First-principles data

Task: estimate the RPA+ on r²SCAN's orbitals result for Fe interstitial migration in polar orthorhombic hafnium dioxide (3+ charge state, unpaired electrons: 1) (remark: If the spin changes on the way, to 5 unpaired electrons, the barrier in r2SCAN could be as low as 2.20 eV; If the spin changes on the way, to 5 unpaired electrons, the barrier in HSE06 could be as low as 2.04 eV; If the spin changes on the way, to 3 unpaired electrons, the barrier in r2SCAN in the smaller cell could be as low as 2.30 eV; this method missed its lab check).
Answer: barrier height for migration in the [0 0 1] direction 3.32 eV

Task: estimate the r²SCAN on a learned potential's paths result for Sr interstitial migration in strontium fluorapatite (S-FAP) (ion charge: 2, path: the easiest).
Answer: activation energy for migration 1.46 eV

Task: estimate the HSE06 result for H interstitial migration in bixbyite scandium(III) oxide (1- charge state) (remark: this method missed its lab check).
Answer: activation energy for 3D migration 1.56 eV

Q: What does RPA+ on r²SCAN's orbitals give for Hf interstitial migration in zincblende boron arsenide (neutral charge state) (remark: this method missed its lab check)?
A: The activation energy for 3D migration is 2.31 eV.

Q: What does HSE06 give for Na interstitial migration in rutile stannic oxide (1+ charge state)?
A: The ΔEm ([0 0 1] direction) is 0.24 eV.

Q: What does r²SCAN on a learned potential's paths give for N migration by the vacancy mechanism in Ti3VN4 (space group Pm-3m) (path: the easiest)?
A: The activation energy for migration is 3.31 eV.

Q: What does r²SCAN+rVV10 on a learned potential's paths give for Te interstitial migration in BiSbTe3 (space group P2/m) (path: the easiest)?
A: The activation energy for migration is 0.21 eV.

Q: What does r²SCAN give for diffusion of the Y(Ga)-V(Ga) complex in zincblende gallium(III) phosphide (3- charge state)?
A: The migration barrier for 3D diffusion is 2.54 eV.

Task: estimate the RPA+ on r²SCAN's orbitals result for La migration by the vacancy mechanism in La2O3 (hexagonal, charge -3) (remark: not checked against measurements).
Answer: E_mig for one 3.85 Å hop (second-shortest jump length) 1.70 eV

Q: What does HSE06 give for Ta interstitial migration in hexagonal boron nitride (2+ charge state, unpaired electrons: 3)?
A: The ΔEm for migration in the (0 0 1) plane is 1.75 eV.

Task: estimate the RPA+ on r²SCAN's orbitals result for P interstitial migration in bixbyite indium sesquioxide (5+ charge state) (remark: r2SCAN's barrier changed by -0.57 eV from the smaller supercell to the larger, so it may not be converged in the cell's size; this method missed its lab check).
Answer: activation energy for 3D migration 1.97 eV

Task: estimate the r²SCAN result for Cu interstitial migration in zincblende zinc(II) sulfide (1+ charge state) (remark: this method missed its lab check).
Answer: activation energy for 3D migration 0.49 eV